| compound | symmetry | theory | volume of the conventional unit cell [Å³] | number of formula units Z |
|---|---|---|---|---|
| orthorhombic AmGa4BaO8 | #44 | r2SCAN | 410.5 | 2 |